K2Cu2SSe [Amm2] | DFT (PBEsol) (remark: without LO-TO splitting) | highest-frequency Γ mode without LO–TO splitting 416 1/cm
NbMo2 [Cmcm], at 6 GPa | HSE06 hybrid DFT | frequency of the lowest Γ-point optical mode (negative values denote imaginary frequencies) 148.2 1/cm
Sc12ZnIn3 [P4/mmm] | r2SCAN meta-GGA | zz component of the Zn electric-field-gradient tensor in its principal axis system -0.22 ×10²¹ V/m² | EFG asymmetry parameter η at the Zn site 0.00 | Zn quadrupolar coupling constant CQ (absolute value) 0.637 MHz | maximum zinc nuclear quadrupole resonance (NQR) frequency 0.191 MHz
NbPdGa [I4mm] | r2SCAN meta-GGA | second-order elastic constant C11 267 GPa | second-order elastic constant C12 134 GPa | second-order elastic constant C13 148 GPa | second-order elastic constant C33 254 GPa | second-order elastic constant C44 107 GPa | second-order elastic constant C66 56.3 GPa
ZrFe2SiC [Cmcm] | r2SCAN meta-GGA (remark: metallic, and in good metals electrons carry most of the heat) | Pugh ratio (K/G) 2.07 | longitudinal sound velocity vL 6.74 km s⁻¹ | shear wave velocity 3.66 km s⁻¹ | mean sound speed 4.08 km s⁻¹ | Debye temperature 523 K | minimum lattice contribution to the thermal conductivity 1.4 W/mK
Hg2P2O7·2H2O [P-1], valence-band holes | HSE06+SOC (remark: The holes are so heavy that they may hop rather than move in bands, which the calculation assumes) | highest power factor normalised by the relaxation time at 300 K 6.9 ×10¹⁰ W/(m K² s) | highest power factor normalised by the relaxation time at 600 K 6.7 ×10¹⁰ W/(m K² s) | highest power factor normalised by the relaxation time at 900 K 6.5 ×10¹⁰ W/(m K² s)
Nb3Mo2Au [P4/mmm] | r2SCAN meta-GGA | ⟨q_Bader⟩(Nb) 0.78 e | ⟨q_Bader⟩(Mo) -0.54 e | ⟨q_Bader⟩(Au) -1.26 e
SrCu6Si2 [P4/mmm] | r2SCAN meta-GGA | volume 14.7 Å³/atom
BaLuP2O8 [P-3m1], under biaxial strain of +2% in the (0001) plane | r2SCAN meta-GGA | volume 16.0 Å³/atom
NaLa2PaS6 [R3] | HSE06 hybrid DFT | calculated E_gap 3.33 eV
KPbVO5 [C2/c] | r2SCAN meta-GGA | V–O nearest-neighbor distance 1.71 Å | Pb–O nearest-neighbor distance 2.04 Å | K–O nearest-neighbor distance 2.54 Å
CoIr3 [I4/mmm] | r2SCAN meta-GGA | abs(m_spin) on Co (SOC) 2.06 μB | total ms (with SOC) 2.61 μB per formula unit